DFT results

* orthorhombic ZnVO3 in Pnma: r²SCAN+U heat capacity per unit mass at constant volume and 298 K 0.587 J/(g K)
* monoclinic HfPt5 in P2/m: PBEsol computed band gap 0.00 eV